First-principles data

[PET-OMAD-S (machine-learned potential)] SnGe2SeTe2 [P3m1]: unit-cell volume = 157.6 Å³, number of formula units Z = 1
[PET-OMat-S (machine-learned potential)] monoclinic CdMnS2 [Cm, monoclinic]: unit-cell volume (Z = 2) = 192.7 Å³
[DFT (PBE)] CdZnSeTe [P3m1]: cell volume V = 120.3 Å³, number of atoms in the cell = 4
[r2SCAN meta-GGA] SmOF [R-3m]: cell volume V (hexagonal axes, 18 atoms) = 255.2 Å³, volume per atom = 14.18 Å³
[r2SCAN meta-GGA] monoclinic In7GaAs4Bi4 [Pm, monoclinic]: volume of the conventional unit cell = 520.0 Å³, number of atoms in the cell = 16, volume per atom = 32.50 Å³
[HSE06 hybrid DFT] monoclinic NaSr2AcTe2Se2 [P2/m, monoclinic]: unit cell volume (8 atoms) = 269.9 Å³, volume per atom = 33.74 Å³
[rev-vdW-DF2] TaPdTe3S [P3m1]: conventional cell volume (Z = 1) = 150.8 Å³
[DFT (PBEsol)] tetragonal NbMoAl2 [P4mm, tetragonal]: unit-cell volume = 63.97 Å³, number of atoms in the cell = 4, volume per atom = 15.99 Å³
[WC] Mg2Si [Fm-3m]: cell volume = 253.8 Å³, number of formula units Z = 4
[DFT (PBE)] Al8Te3Se2S3 [P4mm]: volume of the conventional unit cell = 414.3 Å³, number of formula units Z = 1
[r²SCANh] Mg2Zn3S5 [C2]: cell volume (20 atoms) = 415.3 Å³
[DFT (PBEsol)] monoclinic Zr2FeSi2 [C2/m, monoclinic]: volume of the conventional unit cell (20 atoms) = 313.9 Å³